Computed values

Compound, Space group, Case, Theory, Remark, Result, experimental value
rhombohedral Hf2BCl2, R-3m, -, r2SCAN+rVV10, -, field gradient Vzz (Hf) 4.32 ×10²¹ V/m²; field gradient's asymmetry (Hf) 0.00; quadrupole coupling size (Hf) 352 MHz; highest NQR line (Hf) 75.4 MHz; field gradient Vzz (B) 0.08 ×10²¹ V/m²; field gradient's asymmetry (B) 0.00, -
NiCuAs6, C2/m, -, r²SCAN, -, "electrons per atom (filled shells, Ni 3d) 8.8; band centre from the Fermi level (filled shells, Ni 3d) -2.69 eV; electrons per atom (filled shells, Cu 3d) 9.6; band centre from the Fermi level (filled shells, Cu 3d) -3.70 eV; electrons per atom (filled shells, As 4s) 1.8; band centre from the Fermi level (filled shells, As 4s) -11.16 eV", -
cubic AlP(110)/tetragonal CuInS2(110) stack, -, -, r2SCAN+rVV10, -, work of separation 1.84 J/m²; shortest distance across 2.25 Å; interface dipole 0.09 eV, -
orthorhombic Sr(NO3)2, Fdd2, -, r²SCAN, signs depend on the cell's orientation, second-harmonic coefficient (d31) -0.75 pm/V; second-harmonic coefficient (d33) 0.61 pm/V; second-harmonic coefficient (d32) 0.35 pm/V, -
"HgxCd1−xS (x = 0.5)/Cd0.375Mg0.625S0.9375Se0.0625 heterojunction, coherently strained to (001)-oriented Hg0.5Cd0.5S", -, -, HSE06 + spin-orbit coupling, -, electron barrier from the first layer into the second 1.38 eV; hole barrier from the first layer into the second 0.626 eV; calculated first layer's gap 1.16 eV; calculated second layer's gap 3.16 eV, -
orthorhombic BaTi4O9, Pmmn, interstitial H, HSE, -, zero phonon line (hole capture at charge 0) 3.86 eV; relaxation energy (hole capture at charge 0) 0.97 eV; mean phonon energy (hole capture at charge 0) 90 meV; lower bound on the Huang Rhys factor (hole capture at charge 0) 10.7; classical barrier to nonradiative capture (hole capture at charge 0) 2.17 eV; emission peak if radiative (hole capture at charge 0) 2.90 eV, -
trigonal Ag3CuAl6, P-3m1, -, TM, -, density of states within about 0.2 eV of the Fermi level 0.260 states/eV per atom, -
orthorhombic ordered In0.5Al0.5P0.5As0.5, Pmm2, "ε_[001] = -0.75%, uniaxial", HSE, -, lowest optical phonon at the zone centre (negative if imaginary) 51.84 cm⁻¹, -
Cu2HgSiSe4, Pmn21, at 300 K, r²SCAN, -, cubic forces at classical thermal displacements percent of harmonic 22; four phonon percent of heat carrying phonons scattering 28; tunnelling percent of conductivity 10, -
Pnnm In4Se3(010) on F-43m InP(110), -, -, r2SCAN+rVV10, -, work of separation 0.55 J/m²; shortest distance across 2.63 Å; interface dipole -0.32 eV, -
orthorhombic La2Zr2O7, Cmc21, -, HSE, -, calculated band gap 5.34 eV, -
tetragonal BaNd2ZnO5, I4/mcm, -, r2SCAN shifted to the HSE06 gap, -, refractive index at long wavelengths 2.03; electronic permittivity 4.14; refractive index at 589 nm 2.07; birefringence at long wavelengths 0.015; birefringence at 589 nm 0.016; Abbe number 38, -
rhombohedral Y2Co2Zn15, R-3m, -, r²SCAN, -, nearest neighbours (Co–Co) 2.42 Å; nearest neighbours (Zn–Zn) 2.50 Å; nearest neighbours (Y–Co) 3.06 Å, -
(1 1 2)-oriented triclinic La5MgRe3O16 surface, P-1, "terminated by 2 O, with O beneath, from the bulk band edges", r²SCAN, -, surface ionization energy 4.13 eV, -
orthorhombic BaSi2O5, Pnma, -, r²SCAN, -, field gradient Vzz (Ba) 12.5 ×10²¹ V/m²; field gradient's asymmetry (Ba) 0.85; quadrupole coupling size (Ba) 71.1 MHz; highest NQR line (Ba) 39.6 MHz; field gradient Vzz (Si) -3.53 ×10²¹ V/m²; field gradient's asymmetry (Si) 0.72, -
InAlO3, P63/mmc, -, TASK, -, calculated excess of the least direct gap over the band gap in TASK 0.29 eV, -
orthorhombic BaSr2ZrO5, Immm, holes, r2SCAN + spin-orbit coupling, -, Seebeck coefficient at 900 K (doping 1e+18 per cm³) 853 μV/K; Seebeck coefficient at 900 K (doping 1e+19 per cm³) 654 μV/K; Seebeck coefficient at 900 K (doping 1e+20 per cm³) 456 μV/K; Seebeck coefficient at 900 K (doping 1e+21 per cm³) 257 μV/K, -
orthorhombic V3Co2Rh3, Immm, -, r²SCAN, -, site moments (Co) -1.45 μB, -
TlSbP2S6, P21, "S vacancy, site 2a at 0.09 0.7 0.23", r2SCAN+rVV10 with HSE06 band edges, -, unpaired electrons (charge +2) 0.00; unpaired electrons (charge +1) 1; unpaired electrons (charge 0) 0.00; unpaired electrons (charge -1) 1; unpaired electrons (charge -2) 0.00, -
amorphous IZO (In:Zn = 51:49), -, -, r2SCAN+rVV10, a learned potential made the glass, density 6.246 g/cm³; Young's modulus 98.950 GPa; mean coordination of the cations 4.830; mean bond length 2.087 Å; formation energy -1.659 eV/atom, -
defect chalcopyrite CdAl2Te4, -, at 600 kelvin, r2SCAN+rVV10, -, frequency below which heat is carried in 100 nm grains (50%) 33 cm-1; frequency below which heat is carried in 100 nm grains (90%) 79 cm-1, -
Zr2Pd4Au3, C2/m, -, r²SCAN, -, calculated band gap 0.00 eV, -
Co2Be, Pnma, (010) surface, r²SCAN, -, surface energy 2.30 J/m², -
rhombohedral NaTaO3, R-3, -, DSH, -, calculated band gap 8.09 eV, NaTaO3 (perovskite): band gap 4.0 eV (undoped photocatalyst)